Calculated properties

- ScHf3S6 (C2/m): r2SCAN+rVV10, from the optical spectrum intraband plasma frequency 4.36 eV
- Fm-3m ZrN(100) on I-4 ZnAl2Te4(100): r2SCAN+rVV10 with HSE06 band edges (remark: this method failed a lab check: a barrier's change between two metals on one substrate) Ec − EF at the interface 1.17 eV, EF − Ev at the interface 1.02 eV
- 4Hb-TaSe2 (P6_3/mmc, #194): r2SCAN+rVV10 density of states at the Fermi level with spin-orbit coupling 0.47 per eV per atom
- CuRh4Hf3 (Pmmm, #47): r2SCAN density of states at the Fermi energy 0.28 per eV per atom
- Ag2Pd2Ca3 (Cmmm, #65): r2SCAN volume-normalized absorption cross section of a small nanosphere in water (400–700 nm) 34 μm²/μm³, volume-normalized absorption cross section of a small nanosphere in water (700–1350 nm) 7.6 μm²/μm³
- Mg(10-11)/CsBr(110) interface: r2SCAN+rVV10 with HSE06 band edges (remark: this method failed a lab check: a barrier's change between two metals on one substrate) Ec − EF at the interface 1.86 eV, EF − Ev at the interface 3.71 eV
- HfSm3K3S8 (R-3m, #166): r2SCAN+rVV10 electron effective mass 0.61 m0
- Ni2Co3 (R-3m, #166): r2SCAN ⟨q_Bader⟩(Co) 0.04 e, ⟨q_Bader⟩(Ni) -0.05 e
- Zr2Ni2Zn3 (C2/m): r2SCAN bulk resistivity times mean free path along the axis where the product is largest 25.8 ×10⁻¹⁶ Ω m²
- C7H5CuN4S (P2_1/c, #14): HSE06 calculated monolayer band gap 2.54 eV
- Ca3Ga3SbSi2O14 (P321): HSE06 electronic dielectric constant 3.03, refr. index 1.74, Δn 0.028, electronic zero-frequency reflectivity R(0) 0.073, αe 27.3 Å³ per formula unit
- Cu6NiSc2 (C2/m, #12): r2SCAN bare conduction-electron plasma energy Ep 4.23 eV, smallest eigenvalue of the unscreened plasma frequency tensor 3.65 eV, lowest plasmon energy 12.33 eV, negative of the ratio of the real to the imaginary part of the permittivity at 633 nm 0.13, opaque-surface solar absorptance α_sol 41 %, visible transmittance T_vis at a film thickness of 10 nm 25 %
- AuK2P (Cmcm, #63), H_i defect, in the growth environment that most promotes this defect: r2SCAN+rVV10 with HSE06 band edges (remark: further charges may be stable) formation energy at the VBM for charge state +1 0.23 eV, formation energy at the VBM for charge state -1 2.85 eV
- beta-Si3N4 (P6_3/m, #176), B_N defect, Wyckoff 2c, x = 1/3, y = 2/3, z = 0.25: HSE06 emission bandwidth at 300 K for hole capture by a center of charge -1 0.70 eV
- Co4MgTb (F-43m, #216): r2SCAN formation energy -0.08 eV per atom
- PtIrLa (Imma, #74): r2SCAN hyperbolic window width 0.00 eV, average interband ε₂ between 800 and 2500 nm 36